DFT results

| Crystal | Symmetry | Case | Theory | Remark | Only stable charge [e] |
|---|---|---|---|---|---|
| zinc-blende gallium monoarsenide | No. 216 | Be_Ga-Si_Ga pair | HSE06 | shallow levels aren't counted | 0 |
| indium gallium zinc oxide | No. 10 | Ga_Zn-Hf_In pair, alloy in an ordered configuration | HSE06 | shallow levels aren't counted | 2 |
| CuAu-I ordered InGaAs2 | No. 115 | point defect H_i, alloy in an ordered configuration | HSE06 | shallow levels aren't counted | 1 |